Computed values

With r2SCAN meta-GGA, we obtain for NbLu3O7 (P1) a density of 8.82 g/cm³, an energy above competing phases of 24 meV/atom and a cohesive energy of 7.17 eV/atom.

With r2SCAN meta-GGA, we obtain for SnSc2MgN4 (I4/mmm) a density of 5.31 g/cm³, an energy above competing phases of 89 meV/atom and a cohesive energy of 5.27 eV/atom.

Calculations on a-Se-Ge (8 at.% Ge, balance Se) with r2SCAN+rVV10 (remark: a learned potential made the glass) yield a density of 4.19 g/cm³.

Calculations on amorphous zinc aluminum hafnium indium oxide (Al/(Zn+Al+Hf+In) = 0.11, Hf/(Zn+Al+Hf+In) = 0.09, In/(Zn+Al+Hf+In) = 0.05) with r2SCAN+rVV10 (remark: a learned potential made the glass) yield a density of 5.791 g/cm³, a Young's modulus of 99.041 GPa, a mean coordination of the cations of 4.409, a mean bond length of 1.987 Å and a formation energy of -2.026 eV/atom.

With r2SCAN+rVV10, we obtain for ScMg2AgSe4 (Cmmm) a density of 5.10 g/cm³, an energy above competing phases of 29 meV/atom and a cohesive energy of 4.08 eV/atom.

With r2SCAN+U, we obtain for CaFeO3 (Pnma) a density of 4.46 g/cm³.

With r2SCAN+D4, we obtain for Au2TiTe6 (P-3m1) a density of 8.14 g/cm³, an energy above competing phases of 83 meV/atom and a states at Fermi level of 0.54 per eV per atom.

With HSE06 hybrid DFT, we obtain for LaRbCs2F6 (Fm-3m) a density of 3.988 g/cm³, a mean distance to the nearest neighbour of 2.597 Å, a lattice constant a of 10.02 Å and a mean distance from the La site to its 6 nearest neighbours of 2.311 Å.